First-principles data

Q: What does r²SCAN+U give for La2NiCoO6 (space group R-3)?
A: The net moment is 0.30 μB per atom.

Q: What does vdW-DF-cx give for Sn2S3 (space group No. 166)?
A: The net moment is 0.00 μB per atom.

Task: estimate the optB86b-vdW result for Bi3Se4Br (space group No. 12).
Answer: net moment 0.00 μB per atom

Q: What does r²SCAN give for HfZrFeRu (space group F-43m)?
A: The net moment is 0.00 μB per atom.